{"formula": "HgAl2Sb2Te", "sg": "Imm2", "xc": "r2SCAN", "conventional cell volume [Å³]": 373.6, "number of formula units Z": 2, "volume per atom [Å³]": 31.13}
{"formula": "La3MgN", "sg": "P4/mmm", "xc": "PBEsol", "conventional cell volume (Z = 1) [Å³]": 129.5}
{"formula": "Ta3VC4", "sg": "Pm-3m", "xc": "r2SCAN", "conventional cell volume [Å³]": 85.45, "number of atoms in the cell": 8}
{"formula": "Li4MgGe2Se7", "sg": "Cc", "xc": "r2SCAN+rVV10", "conventional cell volume (Z = 4) [Å³]": 1331}
{"formula": "TlFe(SO4)2", "sg": "P-3", "xc": "r2SCAN", "conventional cell volume (12 atoms) [Å³]": 170.5, "volume per atom [Å³]": 14.21}
{"formula": "TaTeS", "sg": "P3m1", "xc": "r2SCAN+rVV10", "conventional cell volume (3 atoms) [Å³]": 69.36}
{"formula": "LiScSiAs", "sg": "P4/nmm", "xc": "r2SCAN", "conventional cell volume (Z = 2) [Å³]": 136.0}
{"formula": "zinc-blende InSb", "xc": "CHGNet 0.3.0 (machine-learned potential)", "conventional cell volume [Å³]": 293.2, "number of atoms in the cell": 8}
{"formula": "HfVSe2Te2", "sg": "P2/m", "xc": "LDA", "remark": "doubtful", "conventional cell volume (Z = 1) [Å³]": 137.9}
{"formula": "YbPt5", "sg": "Cm", "xc": "PET-OMat-S (machine-learned potential)", "conventional cell volume [Å³]": 209.4, "number of atoms in the cell": 12}
{"formula": "β-BaMo2TeO9", "xc": "r2SCAN", "conventional cell volume (Z = 2) [Å³]": 368.4}
{"formula": "LaLu2O3N", "sg": "Pnma", "xc": "r2SCAN", "conventional cell volume (28 atoms) [Å³]": 394.2, "volume per atom [Å³]": 14.08}
{"formula": "HT-LiCoO2", "xc": "r2SCAN", "conventional cell volume (hexagonal axes) [Å³]": 95.30, "number of atoms in the cell": 12, "volume per atom [Å³]": 7.942}
{"formula": "Pb4Sn2SeTe5", "sg": "P3m1", "xc": "r2SCAN", "conventional cell volume (12 atoms) [Å³]": 396.9}
{"formula": "SrNdPd2As2", "sg": "Imm2", "xc": "PBEsol", "conventional cell volume (Z = 4) [Å³]": 521.8, "volume per atom [Å³]": 21.74}
{"formula": "Sc2In3AlN6", "sg": "Cmmm", "xc": "PET-OMAD-S (machine-learned potential)", "conventional cell volume (Z = 2) [Å³]": 275.4}
{"formula": "ScPdCuZn", "sg": "F-43m", "xc": "r2SCAN", "conventional cell volume [Å³]": 243.3, "number of formula units Z": 4}
{"formula": "CaH4O2Br2", "sg": "C2/m", "xc": "PBEsol", "conventional cell volume [Å³]": 334.3, "number of formula units Z": 2, "volume per atom [Å³]": 18.57}
{"formula": "BaInAlTe4", "sg": "P4/nbm", "xc": "r2SCAN", "conventional cell volume [Å³]": 535.2, "number of atoms in the cell": 14}
{"formula": "Li2PtIn", "sg": "F-43m", "xc": "PET-OMat-S (machine-learned potential)", "conventional cell volume (16 atoms) [Å³]": 259.7}
{"formula": "HfRhCuSi2", "sg": "I-4m2", "xc": "PET-OMat-S (machine-learned potential)", "conventional cell volume (10 atoms) [Å³]": 147.3}
{"formula": "InAl4Sb4As", "sg": "R3m", "xc": "AM05", "conventional cell volume (hexagonal axes) [Å³]": 879.1, "number of formula units Z": 3}
{"formula": "RbNaBe2P2", "sg": "P4mm", "xc": "PBEsol", "conventional cell volume (6 atoms) [Å³]": 116.6}
{"formula": "K3(BH4)Cl2", "sg": "I-4m2", "xc": "r2SCAN+rVV10", "conventional cell volume (20 atoms) [Å³]": 383.4}
{"formula": "HfVSb", "sg": "I4/mmm", "xc": "HSE06", "conventional cell volume (Z = 4) [Å³]": 227.5, "volume per atom [Å³]": 18.96}
{"formula": "BaMn2N3", "sg": "Cmcm", "xc": "r2SCAN", "conventional cell volume (Z = 4) [Å³]": 361.2, "volume per atom [Å³]": 15.05}
{"formula": "DyICl2", "sg": "C2/m", "xc": "r2SCAN+rVV10", "conventional cell volume (Z = 4) [Å³]": 545.6, "volume per atom [Å³]": 34.10}
{"formula": "tetragonal perovskite BaTiO3", "xc": "PET-OMat-S (machine-learned potential)", "conventional cell volume [Å³]": 67.66, "number of atoms in the cell": 5}
{"formula": "TiNbGe", "sg": "I4/mmm", "xc": "MS2", "conventional cell volume (12 atoms) [Å³]": 200.6}
{"formula": "Cs2CdPbBr6", "sg": "P4/mmm", "xc": "PET-MAD-S 1.6 (machine-learned potential)", "conventional cell volume (Z = 1) [Å³]": 380.9}
{"formula": "CaLiAs", "sg": "I4/mmm", "xc": "optB86b-vdW", "conventional cell volume (Z = 4) [Å³]": 259.5}
{"formula": "CuTa2O6", "sg": "P-421m", "xc": "r2SCAN", "conventional cell volume [Å³]": 206.4, "number of formula units Z": 2}